DFT results

1. WCr, (001) film, about 12 Å thick: MS-PBEl density of states within about 0.2 eV of the Fermi level 0.981 states/eV per atom
2. Mn2Co3Tl [Cmmm]: HISS (remark: doubtful: it relaxed to a cell whose proportions differ from the given one's by over 8%) density of states within about 0.2 eV of the Fermi level 0.228 states/eV per atom, spin polarisation near the Fermi level 7.67 %, largest spin moment on one atom 4.327 μB
3. V4Ni [Fmmm], external pressure of 12 GPa: HISS density of states within about 0.2 eV of the Fermi level 0.771 states/eV per atom
4. NbO [P4/nmm]: r²SCAN density of states within about 0.2 eV of the Fermi level 0.706 states/eV per atom, mean Fermi velocity 3.545 10⁵ m/s